Calculations on Ca3Pt6PdB2 in C2/m with HSE06 hybrid DFT yield a near-Fermi-level density of states (DOS, window half-width ≈ 0.4 eV) of 0.189 states/eV per atom.